First-principles data

BN in P-6m2, 2D form, 3 layers thick | rev-vdW-DF2 | energy of cleavage 0.4 J/m^2
Sn3S2Se4 in Cm, 2D form, 2 layers thick | MACE-MPA-0+D3(BJ) (machine-learned potential) | energy of cleavage 0.4 J/m^2
InGaSSe in P3m1, 2D form, 1 ML | PET-OMAD-S+D3(BJ) (machine-learned potential) | energy of cleavage 0.5 J/m^2
In3Ga3S2Se4 in Cm, 2D form, 2 layers thick | PBE+D3(BJ) | energy of cleavage 0.3 J/m^2